Calculated properties

BaZnMoF₇ (P2₁/c) / r²SCAN / depth of absorption at 30.4 nm by TDDFT: 15.4 nm / depth of absorption at 58.4 nm by TDDFT: 6.3 nm / reflectance at 30.4 nm by TDDFT: 0.77 % / reflectance at 58.4 nm by TDDFT: 10.88 %
chalcopyrite magnesium silicon phosphide / r²SCAN / depth of absorption at 30.4 nm by TDDFT: 305.0 nm / depth of absorption at 58.4 nm by TDDFT: 44.4 nm / reflectance at 30.4 nm by TDDFT: 0.12 % / reflectance at 58.4 nm by TDDFT: 4.9 %
In2S3 (I41/amd) / r²SCAN / depth of absorption at 30.4 nm by TDDFT: 40.7 nm / depth of absorption at 58.4 nm by TDDFT: 16.8 nm / reflectance at 30.4 nm by TDDFT: 0.14 % / reflectance at 58.4 nm by TDDFT: 4.5 % / depth of absorption at 30.4 nm over that at 58.4 nm: 2.4